First-principles data

formula; space group; case; method; remark; result; experiment
Cu4KAsS4; P21, monoclinic; -; revTPSS; -; "lattice constant a 6.491 Å; lattice constant b 6.266 Å; lattice constant c 9.580 Å; cell angle β 103.00 degrees"; -
Zr6AuSn2; P31m; neutral Sn-on-Zr antisite (4-fold site), 27-atom cell, from the pure elements; PET-OMat-S (machine-learned potential); -; formation energy 0.24 eV; -
yttrium selenide Y3Se; P-6m2, hexagonal; -; r²SCAN+rVV10; -; "plasma frequency 2.39 eV; rms Fermi velocity 3.18 ×10⁵ m/s; resistivity times mean free path 27.8 ×10⁻¹⁶ Ω m²; lowest plasma frequency 1.26 eV; highest plasma frequency 2.79 eV; resistivity times mean free path along best axis 20.3 ×10⁻¹⁶ Ω m²"; -
Lu6UO12; R-3; -; DFT (r2SCAN); -; "strongest infrared line 344 cm-1; strongest infrared line's intensity 4884 km/mol; total infrared intensity 15709 km/mol; highest polar longitudinal frequency 667 cm-1"; -
ScGaAl2N4; P3m1; -1% uniaxial strain along [0001]; DFT (r2SCAN); -; "lowest optical phonon at the zone centre (negative if imaginary) 119.7 cm⁻¹; mean lattice thermal conductivity at 300 K 72.77 W/(m K); lattice thermal conductivity across the c axis at 300 K 92.26 W/(m K); lattice thermal conductivity along the c axis at 300 K 33.78 W/(m K); mean lattice thermal conductivity at 300 K with a single isotope of each element 74.41 W/(m K)"; -
SrMnNiP2; I-4m2; -; DFT (r2SCAN); -; "field gradient Vzz (P) -1.91 ×10²¹ V/m²; field gradient's asymmetry (P) 0.50"; -
mercury phosphide HgP2; R3m, rhombohedral; holes; r²SCAN + spin-orbit coupling; The undoped crystal's own electrons and holes change the coefficient by 10 μV/K or more up to 10¹⁸ per cm³ at 600 K and up to 10¹⁹ at 900 K, and the second set's often at heavier doping and lower temperature too. Those values, of which some even have their sign reversed, hang on the gap, and on giving electrons and holes the same relaxation time. r2SCAN usually makes a gap too narrow. HSE06 gives these bands a gap of 0.66 eV; "Seebeck coefficient at 600 K (doping 1e+18 per cm³) 448 μV/K; Seebeck coefficient at 600 K (doping 1e+19 per cm³) 583 μV/K; Seebeck coefficient at 600 K (doping 1e+20 per cm³) 389 μV/K; Seebeck coefficient at 600 K (doping 1e+21 per cm³) 190 μV/K"; -
Fe-Ni-Pt compound FeNi4Pt; Cmmm, orthorhombic; -; DFT (r2SCAN); -; "sizes of spin moments (with spin-orbit coupling, Fe) 3.26 μB; sizes of spin moments (with spin-orbit coupling, Ni) 0.83 μB; sizes of spin moments (with spin-orbit coupling, Pt) 0.40 μB; net spin moment (with spin-orbit coupling) 6.55 μB per formula unit"; -
ordered Cd0.25Zn0.75Se0.75Te0.25; R3m, rhombohedral; -; DFT (LDA); -; hole mass (harmonic mean over directions) 0.194 m_e; -
Sc2SeSBr2; Pmm2, orthorhombic; -; r²SCAN+rVV10; -; calculated least direct gap 2.03 eV; -
Y4SiAs2S; P2/m, monoclinic; -; DFT (r2SCAN); -; "states at the Fermi level per eV per atom of its element (Y 4d) 0.12; states at the Fermi level per eV per atom of its element (Si 3p) 0.24; states at the Fermi level per eV per atom of its element (As 4s) 0.001; states at the Fermi level per eV per atom of its element (As 4p) 0.074; states at the Fermi level per eV per atom of its element (S 3p) 0.017"; -
EuFeTeO6; P-31c; at 600 K; r²SCAN+U; -; "frequency below which heat is carried (50%) 65 cm-1; frequency below which heat is carried (90%) 282 cm-1"; -
Fr2RhO3; Cmcm; -; r²SCAN+rVV10 shifted to the HSE06 gap; -; "calculated onset above band gap 0.05 eV; onset of direct absorption at 10 per μm 2.09 eV; efficiency of an ideal solar cell 0.5 μm thick by direct absorption 10.0 %"; -
scandium tin nitride Sc4SnN3; P63/mmc, hexagonal; -; DFT (r2SCAN); -; "wavelength (dip in reflectance) 560 nm; reflectance (dip in reflectance) 34 %"; -
Na-In-Sn compound Na6InSn2; R-3m, rhombohedral; recoil-free γ-ray resonance absorption by tin-119; DFT (r2SCAN); -; "isomer shift against CaSnO3 or SnO2 (Sn) 2.08 mm/s; quadrupole splitting (Sn) -1.15 mm/s; field gradient Vzz (Sn) 13.9 ×10²¹ V/m²; field gradient's asymmetry (Sn) 0.00"; -
zirconium oxide ZrO2; C2/m, monoclinic; -; hybrid DFT (HSE06); -; calculated band gap 6.03 eV; ZrO2 (phase not stated): band gap = 5.8 eV (indirect)
P-3m1 PtS2(0001) with a P63/mmc WB2(0001) overlayer; -; -; r²SCAN+rVV10; this method failed a lab check: work of separation; work of separation 2.83 J/m²; -
ordered Mg0.75Zn0.25Te; Pmn21, orthorhombic; -; DFT (r2SCAN); -; electronic permittivity by r2SCAN 5.52; -
Sr4N2S; Cmcm; -; DFT (r2SCAN); -; bulk modulus 56 GPa; -
Ag2ZnSnTe4; I-42m; -; r²SCAN+rVV10; -; "sunlight absorbed by an opaque piece 70 %; daylight through a 10 nm film 59 %; width of hyperbolic range 0.00 eV; mean interband ε2 from 800 to 2500 nm 4.7"; -
scandium palladium indium germanide Sc3PdIn3Ge2; P-62m, hexagonal; -; DFT (r2SCAN); -; "colour CIELAB (L*) 77; colour CIELAB (a*) 0.00; colour CIELAB (b*) -1; colour CIELAB (C*) 1"; -
FeAsO3; Pnma, orthorhombic; -; r²SCAN+U; -; net magnetic moment 0.00 μB per atom; -
Cu2CaSiTeSe3; Cm, monoclinic; -; DFT (r2SCAN); -; "lattice thermal conductivity along a at 300 K by the Boltzmann equation in r2SCAN 1.14 W/(m K); lattice thermal conductivity along b at 300 K by the Boltzmann equation in r2SCAN 1.39 W/(m K); lattice thermal conductivity along c at 300 K by the Boltzmann equation in r2SCAN 1.21 W/(m K); free path beyond which half of the heat is carried at 300 K by the Boltzmann equation in r2SCAN 24.8 nm; mean lattice thermal conductivity with one isotope of each element at 300 K by the Boltzmann equation in r2SCAN 1.26 W/(m K); share of the heat-carrying phonons' scattering that is by four-phonon collisions in r2SCAN at 300 K 11.1 %"; -
zinc cadmium tin oxide Zn5CdSnO8; Immm, orthorhombic; -; hybrid DFT (HSE06); -; "onset of strong absorption (10 per μm) 4.393 eV; reflectance at 589 nm 10.80 %; refractive index at 589 nm 1.979; extinction coefficient at 589 nm 0.000; refractive index at 193 nm 2.236; extinction coefficient at 193 nm 0.499"; -